{"compound": "monoclinic FeVTe3", "space_group": "P2_1/m, #11", "method": "r2SCAN+rVV10", "bulk modulus [GPa]": 27}
{"compound": "FePt2Ag", "space_group": "P4/mmm", "method": "r²SCAN", "bulk modulus [GPa]": 182}
{"compound": "Sr4Cu2O7", "space_group": "P21/c", "method": "r2SCAN+rVV10", "bulk modulus [GPa]": 110}
{"compound": "tetragonal BaYSe2H", "space_group": "P4/mmm, #123", "system": "constrained to the BaYSe2F lattice", "method": "GGA-PBEsol", "bulk modulus [GPa]": 47}